Calculated properties

We ran DFT (r2SCAN) on Sn in place of Ge or Si at the interface of Ge on Si(110) (1.59×10¹⁴ per cm²) and found that its solute segregation energy ΔE_seg referenced to a bulk-like site in Si is 0.00 eV, its solute segregation energy ΔE_seg referenced to a bulk-like site in Ge is -0.02 eV, its E(impurity in Ge) − E(impurity in Si) is 0.02 eV and its impurity-induced band-offset change (Ge minus Si) is -0.01 eV.
When Er3Si5(0001)/Si(111) contact with Ga dopant atoms on interfacial Si sites (sheet concentration of 1.3×10¹⁴ atoms/cm²) is calculated with hybrid DFT (HSE06) (remark: a nearly equal site gives another shift; the reference site may not be converged; an idealized interface; the same calculation in r2SCAN failed its lab check), the solute segregation energy ΔE_seg referenced to a bulk-like site in Si is -1.02 eV, the interfacial segregation energy relative to bulk Er3Si5 is 0.11 eV and the partition energy in Er3Si5 relative to Si is -1.12 eV.